First-principles data

compound & space group & system & method & remark & result \\
\hline
Ca$_{2}$PdO$_{4}$ & Pbam & (110)-oriented surface & r²SCAN & - & surface energy 1.2 J/m² \\
a-Si-B-Mg-O-N (cation ratio Si:B:Mg = 50:27:23, N/(N+O) = 0.1) & - & - & r²SCAN & a learned potential made the glass & static dielectric constant 5.68 \\
ErMo2Al4 & I4/mmm & - & r²SCAN & - & interband ε2 (3 eV) 13; interband ε2 (5 eV) 14 \\
La$_{3}$Zn$_{2}$Ga$_{9}$ & Immm & - & r²SCAN & - & field gradient Vzz (Zn) -2.31 ×10²¹ V/m²; field gradient's asymmetry (Zn) 0.52; quadrupole coupling size (Zn) 6.80 MHz; highest NQR line (Zn) 1.95 MHz \\
TiNbMo & Fmm2 & - & r²SCAN & - & calculated band gap 0.0 eV \\
Ag2CoFeO4 & R-3m & gap: own, wavelength: 193, thickness: 500 & r2SCAN+U with independent particles and r2SCAN+U's gap, at long wavelengths & - & long-wave refractive index by independent particles 2.81; long-wave birefringence by independent particles 0.159 \\
Ca2HfNbN4 & P2/m & - & r²SCAN & - & permittivity at 633 nm (ε1) 4.8; permittivity at 633 nm (ε2) 0.81 \\
Y2ScAu3 & P4/mmm & - & r²SCAN & - & field gradient Vzz (Y) -1.26 ×10²¹ V/m²; field gradient's asymmetry (Y) 0.00; field gradient Vzz (Sc) 0.87 ×10²¹ V/m²; field gradient's asymmetry (Sc) 0.00; quadrupole coupling size (Sc) 4.65 MHz; highest NQR line (Sc) 0.997 MHz \\